DFT results

Compound  Symmetry  Functional  Result
UY3Rb3S8  #166  r2SCAN+rVV10  E_above_hull 8 meV/atom; cohesive energy E_c 5.17 eV atom⁻¹; mass per unit volume 3.91 g cm⁻³
In3B2P2Sb3  #160  PET-OMAD-S (machine-learned potential)  E_f 0.4 eV atom⁻¹